First-principles data

When Ag₂CdGeS₄ (space group Pmn2₁, orthorhombic) is calculated with AMSET without the carriers' screening of phonons (r²SCAN's bands fitted to HSE06's, with spin-orbit coupling), the AMSET-calculated hole mobility μh at 600 K is 6 cm²/Vs, the AMSET power factor S²σ at optimal hole doping at 600 K is 5.2 μW/(cm K²), the Seebeck coefficient calculated with AMSET at 600 K and a hole concentration of 10¹⁹ cm⁻³ is 432 μV K⁻¹, the figure of merit zT at 600 K and optimal hole doping, using an assumed value of κl is 0.25, the μh (AMSET, 600 K, second-best axis) is 3 cm²/Vs and the Fröhlich scattering rate for holes in the pristine material at 600 K is 234.6 per ps.
We ran AMSET without the carriers' screening of phonons (r²SCAN's bands fitted to HSE06's, with spin-orbit coupling) on Sr₄SnN₄ (space group P-1, triclinic) and found that its AMSET-calculated hole mobility μh at 600 K is 1 cm²/Vs, its AMSET power factor S²σ at optimal hole doping at 600 K is 2.8 μW/(cm K²), its Seebeck coefficient calculated with AMSET at 600 K and a hole concentration of 10¹⁹ cm⁻³ is 512 μV K⁻¹, its figure of merit zT at 600 K and optimal hole doping, using an assumed value of κl is 0.16, its μh (AMSET, 600 K, second-best axis) is 1 cm²/Vs and its Fröhlich scattering rate for holes in the pristine material at 600 K is 434.2 per ps.
We ran AMSET without the carriers' screening of phonons (r²SCAN's bands fitted to HSE06's, with spin-orbit coupling) on Ga2Te3 (space group Cc) (temperature: 600, bands: hse06, carriers: holes, doping: 19) and found that its AMSET-calculated hole mobility μh at 600 K is 44 cm²/Vs, its μh (AMSET, 600 K, second-best axis) is 30 cm²/Vs, its POP share of the total hole scattering rate at 600 K (pure crystal) is 91 %, its Fröhlich scattering rate for holes in the pristine material at 600 K is 82.7 per ps, its AMSET-calculated mobility at 600 K for a hole concentration of 10¹⁹ cm⁻³ is 35 cm²/Vs and its AMSET electrical conductivity at 600 K for a hole concentration of 10¹⁹ cm⁻³ is 56 S/cm.